Simulation summary

MnSn(BO3)2 (space group R-3), at 600 K
functional: r²SCAN+U
cutoff frequency for 50% of the phonon heat transport in 100 nm grains: 101 cm⁻¹
cutoff frequency for 90% of the phonon heat transport in 100 nm grains: 257 cm⁻¹

Eu₂H₃Cl (space group P3̄m1), T = 300 K
functional: DFT-r2SCAN
cutoff frequency for 50% of the phonon heat transport in 100 nm grains: 67 cm⁻¹
cutoff frequency for 90% of the phonon heat transport in 100 nm grains: 116 cm⁻¹

RbSmTe₂ (space group R3̄m), T = 300 K
functional: r²SCAN+rVV10
cutoff frequency for 50% of the phonon heat transport in 100 nm grains: 51 cm⁻¹
cutoff frequency for 90% of the phonon heat transport in 100 nm grains: 99 cm⁻¹

MgCdTe₂ (space group Pmn2₁), T = 300 K
functional: r²SCAN+rVV10
cutoff frequency for 50% of the phonon heat transport in 100 nm grains: 38 cm⁻¹
cutoff frequency for 90% of the phonon heat transport in 100 nm grains: 80 cm⁻¹